crystal, functional, interface energy E_int [J/m^2]
MoSi2/AlSb(110) metal-semiconductor junction, DFT-r2SCAN, 1.51
NiGa/Ge(001) metal-semiconductor junction, DFT-r2SCAN, 0.877